First-principles data

crystal, symmetry, case, functional, remark, result
rhombohedral CaBa4Te5, "R-3m, rhombohedral", (0001) in-plane biaxial strain of -1.5%, PBEsol, -, "energy relative to the unstrained cell 2.839 meV/atom; mean in-plane stress, positive in tension -0.750 GPa"
Ag3TeSe4, Cmmm, -0.5% uniaxial strain along [001], PET-OMat-S (machine-learned potential), "doubtful: the cells may differ in a second way, such as a distortion that only some of them made, so their differences needn't come from the stated change", "energy relative to the unstrained cell -5.216 meV/atom; uniaxial stress, positive in tension -0.145 GPa"
monoclinic MgNa4Si2Se6, "C2, monoclinic", uniaxial strain ∥ [100]: -3%, r²SCAN, -, "energy relative to the unstrained cell 4.163 meV/atom; uniaxial stress, positive in tension -1.925 GPa"
ZnO, F-43m, -1.2% uniaxial strain along [001], r²SCAN, -, "energy relative to the unstrained cell 0.290 meV/atom; uniaxial stress, positive in tension -0.642 GPa"
stannite Cu2CdGeSe4, I-42m, +2.4% uniaxial strain along [110], MACE-MPA-0 (machine-learned potential), -, "energy relative to the unstrained cell 2.509 meV/atom; uniaxial stress, positive in tension 1.392 GPa"
orthorhombic ZnInScSe3, "Cmcm, orthorhombic", (010) in-plane biaxial strain of +2%, r²SCAN, -, "energy relative to the unstrained cell 5.187 meV/atom; mean in-plane stress, positive in tension 1.626 GPa"
orthorhombic AlGa2InAs4, "Pmm2, orthorhombic", "(001) in-plane biaxial strain of +1.6%, no out-of-plane cell relaxation", PBEsol, -, "energy relative to the unstrained cell 5.491 meV/atom; mean in-plane stress, positive in tension 2.212 GPa"
trigonal TiNb2SiC4, "P3m1, trigonal", uniaxial strain ∥ [11-20]: +2.4%, SevenNet-l3i5 (machine-learned potential), -, "energy relative to the unstrained cell 2.707 meV/atom; uniaxial stress, positive in tension 2.550 GPa"